Calculated properties

Cs₂LiAlAs₂ (Pmmn, No. 59) by r2SCAN+rVV10 → total spin moment per formula unit 0.00 μB